Ga5RhRu4 (P4/mmm, #123), 99Ru Mössbauer effect by DFT (r2SCAN) → average Mössbauer isomer shift (IS) referenced to ruthenium metal -0.59 mm/s
Ru3Si (P4/mmm, #123), 99Ru Mössbauer effect by DFT (r2SCAN) → average Mössbauer isomer shift (IS) referenced to ruthenium metal -0.18 mm/s